Computed values

formula & space group & system & functional & remark & result \\
\hline
monoclinic K2MgSn2S6 & C2/m & T/K = 300 & r2SCAN+rVV10 & - & frequency ω at which the normalized cumulative κL of 100 nm grains reaches 50% 59 cm⁻¹; frequency ω at which the normalized cumulative κL of 100 nm grains reaches 90% 203 cm⁻¹ \\
rhombohedral Sr4AgF10 & R-3m & - & r²SCAN & - & opposite-spin valence band edge below the VBM 0.38 eV; spin splitting between the conduction band edges 4.55 eV \\
tetragonal Cs2Mg2BiSb & P4mm & - & r2SCAN + SOC & - & spin splitting of the valence band 0.00 meV; energy separation of the spin-split conduction bands 0.00 meV \\
tetragonal BaSr2CaSb2O & I4mm & - & r2SCAN + SOC & The undoped crystal's own electrons and holes change the coefficient by 10 μV/K or more up to 10¹⁸ per cm³ at 900 K, and the second set's often at heavier doping and lower temperature too. Those values hang on the gap, and on giving electrons and holes the same relaxation time. r2SCAN usually makes a gap too narrow. HSE06 gives these bands a gap of 1.27 eV & intrinsic a-axis thermopower at 600 K -141 μV K⁻¹; intrinsic a-axis thermopower at 900 K -142 μV K⁻¹; intrinsic Seebeck coefficient along the c axis at 600 K -878 μV K⁻¹; intrinsic Seebeck coefficient along the c axis at 900 K -590 μV K⁻¹ \\
tetragonal ZnNiGeO4 & P4_122 & - & r2SCAN+U & - & largest sphere-integrated spin magnetic moment 1.68 Bohr magnetons; ΔE (lowest non-altermagnetic order minus lowest altermagnetic order) -6.2 meV per magnetic atom \\
rhombohedral SrAg4Bi2 & R-3m & - & r²SCAN & - & average atomic basin volume of strontium from Bader analysis 21.0 Å³; average atomic basin volume of silver from Bader analysis 20.5 Å³; average atomic basin volume of bismuth from Bader analysis 35.0 Å³ \\
Pd6BAs2 & P21/c & - & r²SCAN & - & electric field gradient Vzz at B -0.25 ×10²¹ V/m²; electric field gradient asymmetry η at the boron nucleus 0.46; size of the B NMR quadrupolar coupling CQ 0.246 MHz; highest NQR transition frequency for B 0.127 MHz; electric field gradient Vzz at As -3.08 ×10²¹ V/m²; electric field gradient asymmetry η at the arsenic nucleus 0.70 \\
rhombohedral SrNi4O8 & R-3m & (0001) slab, slab: large & the study of adsorption in HSE06+D4 (starting from r2SCAN's structures) & - & ΔE_ads(NH3) at the HSE06-D4 level -1.28 eV \\
cubic Cs2MnSnCl6 & Fm-3m & - & r2SCAN+U+rVV10 & - & energy above the ground-state hull 15 meV atom⁻¹; density 3.63 g/cc; energy of formation including the spin-orbit interaction -1.801 eV per atom \\
cubic Ta3Co20B6 & Fm-3m & - & r²SCAN & - & net magnetic moment μ 0.79 μB per atom \\
AgAuSe2 & P21/c & - & r²SCAN & - & shortest Au–Se bond length 2.51 angstrom; shortest Ag–Se bond length 2.55 angstrom \\
orthorhombic AgInGa6 & Pmm2 & - & r²SCAN & - & 450 nm reflectance 83 %; 550 nm reflectance 83 %; 633 nm reflectance 81 %; 650 nm reflectance 80 % \\